DFT results

We ran DFT-r2SCAN on pyrochlore samarium zirconate (remark: 4f levels left out) and found that its energy above hull is 0.0 meV/atom and its density is 6.60 g/cm³. Measurements on it find a density of 6490 kg/m³.
We ran DFT-r2SCAN on the Y-Pd-Cu compound Y2PdCu (P4/mmm) and found that its volume is 21 Å³/atom.
When CoAu2CuSn4 (P3m1) is calculated with DFT-PBEsol, the volume is 20 Å³/atom.
We ran DFT-PBEsol on Ni3Si (trinickel silicide) (I4/mmm) (remark: without LO-TO splitting) and found that its highest zone-center phonon is 331 cm-1.